DFT results

Compound & Space group & Functional & Result \\
\hline
Ba2Pt5Si & I4mm & r²SCAN & main component V_zz of the EFG tensor at Ba 18.5 ×10²¹ V/m²; (V_xx − V_yy)/V_zz at the Ba site 0.24; absolute value of eQV_zz/h at the barium nucleus 105 MHz; highest-frequency Ba NQR line 53.2 MHz \\
C₁₀H₈CoN₂S₂ & C2/c & r²SCAN+rVV10 & G-modulus 7.6 GPa; E 19.6 GPa; ν 0.29; mass density 1.71 g/cm^3; bulk modulus (K) 10.7 GPa; universal anisotropy index A^U 6.4 \\